Calculated properties

Q: What does r2SCAN+U give for EuGa2 (P6/mmm)?
A: The site-averaged Eu spin moment (incl. induced contributions) is 7.18 Bohr magnetons.

Task: estimate the r2SCAN+U result for LaNiTeO6 (C2).
Answer: site-averaged Ni spin moment (incl. induced contributions) 1 Bohr magnetons

Task: estimate the DFT (r2SCAN) result for cubic Co$_2$ZnAl (Fm-3m) (remark: The state that began with all its spins parallel has lost its moments, and lies 17 meV per spin above this order in r2SCAN, which is far less than parallel spins do in the model. So its spins don't follow the model, and none of these values can be relied on).
Answer: site-averaged Co spin moment (incl. induced contributions) 0.49 Bohr magnetons

Task: estimate the DFT (r2SCAN) result for hexagonal ZrV$_6$Sn$_6$ (P6/mmm).
Answer: site-averaged V spin moment (incl. induced contributions) 0.82 Bohr magnetons

Task: estimate the r2SCAN+U result for CsCuInP6O18 (P-1).
Answer: site-averaged Cu spin moment (incl. induced contributions) 1 Bohr magnetons

Q: What does r2SCAN+U give for orthorhombic PbCdMn$_2$F$_8$ (Cmmm)?
A: The site-averaged Mn spin moment (incl. induced contributions) is 5 Bohr magnetons.

Q: What does DFT (r2SCAN) give for monoclinic ScIrO$_4$ (P2$_1$/c)?
A: The site-averaged Ir spin moment (incl. induced contributions) is 1.66 Bohr magnetons.

Task: estimate the r2SCAN+U+rVV10 result for monoclinic VF$_4$ (C2/c).
Answer: site-averaged V spin moment (incl. induced contributions) 1 Bohr magnetons